When a selenium-on-germanium antisite defect in Tl2GeSe3 [P-1] is calculated with r2SCAN+rVV10 with HSE06 band edges, the E(2+/0) - E_VBM is 0.33 eV, the E_CBM - E(2+/0) is 1.27 eV, the E(1-/2-) - E_VBM is 0.86 eV and the E_CBM - E(1-/2-) is 0.73 eV. When an interstitial helium atom in GaTi4N3 [P63/mmc] is calculated with r2SCAN, the He binding energy (one added atom) is -3.33 eV, the effective volume of one added helium atom is 6.7 Å3 and the net cell magnetic moment change ΔM for one added He atom is 0.00 μB. When Zr5Sb3P [P63/mcm] is calculated with r2SCAN, the G is 60.1 GPa, the Young's modulus E is 154 GPa, the Poisson's ratio is 0.28, the density is 7.49 g/cm³, the B is 116 GPa and the universal anisotropy is 0.20. When K2CuNbSe4 [Fddd] (at 300 K) is calculated with r2SCAN+rVV10, the median mean free path of heat carriers is 7.3 nm, the median heat-carrier speed is 1.6 km/s and the median relaxation time of heat-carrying phonons is 3.5 ps. When Ta3MoAsP3 [Amm2] is calculated with PET-OMAD-S (machine-learned potential), the K_0 is 195 GPa. When BaAg2CrS4 [I222] is calculated with HSE06, the high-frequency dielectric constant ε_∞ is 7.43, the refractive index n is 2.73, the birefringence magnitude is 0.200, the sub-bandgap reflectance is 0.215 and the electronic polarizability α_e is 30.5 Å³ per formula unit. We ran HSE06+SOC on holes in Ag9GaS6 [P1] and found that its thermoelectric power at 300 K and a carrier density of 1e+18 cm⁻³ is 569 μV/K, its thermoelectric power at 300 K and a carrier density of 1e+19 cm⁻³ is 371 μV/K, its thermoelectric power at 300 K and a carrier density of 1e+20 cm⁻³ is 180 μV/K and its thermoelectric power at 300 K and a carrier density of 1e+21 cm⁻³ is 67 μV/K. When Ag12Zn3In [P4/mmm] is calculated with r2SCAN, the calculated energy band gap is 0.00 eV. We ran r2SCAN on TaCuGe [P63/mmc] (in the unit cell of ZrCuGe) and found that its average nearest-neighbor distance is 2.543 Å and its mean distance d_avg of the 12 nearest atoms from the Ta site is 2.904 Å. We ran r2SCAN with HSE06 band edges on a barium vacancy in hexagonal perovskite Ba3MgSb2O9 (crystallographic site 4f, x/a = 1/3, y/b = 2/3, z/c = 0.09) and found that its zero-phonon line energy E_ZPL for capture of an electron by the defect with charge -1 is 3.68 eV, its lattice relaxation energy for electron capture by the -1 charge state is 1.21 eV, its mean energy of the phonons coupled to electron capture by a center of charge -1 is 50 meV, its Huang–Rhys factor (lower bound) for electron capture in the -1 charge state is 24.5, its classical electron capture barrier ΔE_b (initial charge -1) is 1.25 eV and its photoluminescence peak energy for radiative recombination of a conduction-band electron with the defect in charge state -1 is 2.46 eV. When Eu4Ge4O11 [Cmm2] is calculated with r2SCAN, the mean Bader atomic volume of europium is 16.1 Å3, the mean Bader atomic volume of germanium is 9.0 Å3 and the mean Bader atomic volume of oxygen is 11.7 Å3. We ran r2SCAN on Ni2FeGa [P4/mmm] and found that its Ni 3d projected DOS at the Fermi level (states/eV per Ni atom) is 0.27, its Fe 3d projected DOS at the Fermi level (states/eV per Fe atom) is 0.57, its Ga 4s projected DOS at the Fermi level (states/eV per Ga atom) is 0.036 and its Ga 4p projected DOS at the Fermi level (states/eV per Ga atom) is 0.26. When YCuS2 [P212121] is calculated with r2SCAN, the average LO phonon energy is 36 meV. We ran r2SCAN+U on Ca2NiMnCm2O8 [Cm] and found that its energy offset ΔE to the next same-spin valence band is 0.05 eV. When IrPt2Sn4 [R-3m] is calculated with r2SCAN, the electronic density of states at the Fermi level N(E_F) is 0.33 per eV per atom. We ran HSE06 on I-42d CdSiAs2(101) on I-42d ZnGeAs2(101), fit 2 (remark: not checked against measurements) and found that its hole barrier from CdSiAs2 into ZnGeAs2 is -0.24 eV and its electron barrier from ZnGeAs2 into CdSiAs2 is 0.18 eV. We ran r2SCAN with HSE06 band edges on the oxygen self-interstitial in Zn2MoO4(TeO3) [P21] (at the defect's most favorable μ limit) (remark: further charges may be stable) and found that its defect formation enthalpy with the Fermi energy at midgap is 1.84 eV. We ran r2SCAN+rVV10 on Ba4SI3 [R-3m] and found that its ΔE_f is -1.80 eV/atom. When La2InSi2 [Immm] is calculated with PET-OMAD-S (machine-learned potential), the ΔE_f is -0.66 eV/atom. We ran r2SCAN on tin(II) orthophosphate [C2/c] and found that its electron occupation of the 5s subshell per tin atom is 1.7, its occupied Sn 5s band center relative to the valence band maximum is -3.65 eV, its electron occupation of the 5p subshell per tin atom is 1.0, its occupied Sn 5p band center relative to the valence band maximum is -3.77 eV, its electron occupation of the 3p subshell per phosphorus atom is 1.1 and its occupied P 3p band center relative to the valence band maximum is -6.20 eV. When Li3AlP2 [Ibam] is calculated with r2SCAN, the lowest zone-center optical phonon frequency (negative if imaginary) is -28.75 1/cm. We ran r2SCAN+rVV10 on MgZr2Mo [P4/mmm] and found that its ΔE_f is -0.01 eV/atom. We ran HSE06 on a manganese dopant on a germanium site in cadmium germanium nitride [I-42d] and found that its E(1+/0) - E_VBM is 1.55 eV, its E_CBM - E(1+/0) is 0.47 eV, its E(0/1-) - E_VBM is 1.99 eV and its E_CBM - E(0/1-) is 0.03 eV. When the MgIn2Sn2Sb2 (10-17) surface [R-3m] is calculated with r2SCAN, the surface formation energy is 0.50 J m⁻².